DFT results

crystal & symmetry & method & result \\
\hline
A15-type V$_{3}$Ge & - & r2SCAN meta-GGA & unit cell volume (Z = 2) 106.5 Å³ \\
Ir$_{2}$MgGe & Fm$\bar{3}$m, cubic & r2SCAN meta-GGA & unit cell volume 225.8 Å³; number of atoms in the cell 16; volume per atom 14.11 Å³ \\
USmO$_{4}$ & R$\bar{3}$m, rhombohedral & r²SCAN+U & cell volume (hexagonal axes, Z = 3) 239.6 Å³ \\
rock-salt ScSb & - & PET-OMAD-S (machine-learned potential) & unit cell volume (Z = 4) 195.4 Å³ \\
AlB2-type LuB$_{2}$ & - & r2SCAN meta-GGA & unit cell volume (Z = 1) 33.55 Å³ \\
GaAl4P5 & I-4 & DFT (PBEsol) & unit cell volume (20 atoms) 408.0 Å³ \\
GaNiTa & P$\bar{6}$2m, hexagonal & DFT (PBEsol) & volume of the unit cell (Z = 3) 125.1 Å³ \\
Cs$_{2}$SiTe$_{4}$ & P$\bar{1}$, triclinic & PET-MAD-S 1.6 (machine-learned potential) & unit-cell volume (Z = 2) 626.3 Å³ \\